r2SCAN gives S2 Se1 Sr6 Te3 [C2, #5] a mean distance from S to its 6 nearest neighbours of 3.130 Å and a mean distance from Te to its 6 nearest neighbours of 3.286 Å.
PBEsol gives Ge4 Mg2 S3 Se3 [Cm, #8] a mean distance from S to its 6 nearest neighbours of 2.698 Å.